r2SCAN run on RhPdAl2 (Pmma) finished: unit-cell volume (Z = 2) = 109.8 Å³, volume per atom = 13.72 Å³
PBE+U run on Ba1 Co2 O6 Sr2 (I4/mmm, tetragonal) finished: unit cell volume (Z = 2) = 323.8 Å³
MACE-MPA-0 (machine-learned potential) run on C5 Si3 Ta2 (R3m, rhombohedral) finished: unit-cell volume (hexagonal axes, 30 atoms) = 358.4 Å³, volume per atom = 11.95 Å³
HSE06+D3 run on BaCu2O4 (I41/a) finished: unit cell volume (Z = 4) = 358.4 Å³
MACE-MPA-0 (machine-learned potential) run on Ag1 Fe1 Pd3 (Cmcm, orthorhombic) finished: cell volume V = 306.3 Å³, number of formula units Z = 4, volume per atom = 15.32 Å³
PBEsol run on Al1 Ni3 Ru2 Si4 (Cmmm, orthorhombic) finished: cell volume = 233.4 Å³, number of atoms in the cell = 20
PBEsol run on Al4PAs3 (P-4m2) finished: volume of the unit cell (8 atoms) = 178.2 Å³
LDA run on AlB2-type CrB2 (P6/mmm, hexagonal) (remark: doubtful) finished: unit cell volume = 21.49 Å³, number of formula units Z = 1, volume per atom = 7.163 Å³
r²SCAN+D3(BJ) run on C1 Se2 Ta2 (R-3m, rhombohedral) finished: volume of the unit cell (hexagonal axes, 15 atoms) = 259.4 Å³, volume per atom = 17.29 Å³
r2SCAN run on Ba1 O7 P2 Pt1 (Pnma, orthorhombic) finished: volume of the conventional unit cell = 649.0 Å³, number of atoms in the cell = 44
r²SCAN+rVV10 run on ZrGeTe (P4/nmm) finished: cell volume (Z = 2) = 135.7 Å³
r2SCAN run on TiV4W (F-43m) finished: unit cell volume = 342.8 Å³, number of formula units Z = 4, volume per atom = 14.29 Å³
PBEsol run on In1 Ir1 Li1 Nb1 (F-43m, cubic) finished: cell volume (16 atoms) = 248.7 Å³, volume per atom = 15.54 Å³
PBEsol run on Cs2HfF6 (Fm-3m) finished: conventional cell volume = 765.8 Å³, number of atoms in the cell = 36, volume per atom = 21.27 Å³
LDA run on Al2 O6 Sn1 Sr1 (P-3m1, trigonal) finished: cell volume V (10 atoms) = 118.5 Å³
r²SCAN+rVV10 run on Pb1 S1 (P4/nmm, tetragonal) finished: unit cell volume = 103.4 Å³, number of atoms in the cell = 4